Calculated properties

With PBEsol+DMFT, we obtain for Ti8CO (Fm-3m) an electronic specific heat coefficient Cel/T of 32.25 mJ/(mol K²).